Task: estimate the r2SCAN (on a learned potential's structures, which DFT didn't relax again where its forces were small, with any size correction from that potential's own relaxations) result for SrCa4(PO4)3F (P63) (ion: F, by: vacancy, directions: 1).
Answer: E_m(V_F) along the lowest-barrier path 0.95 eV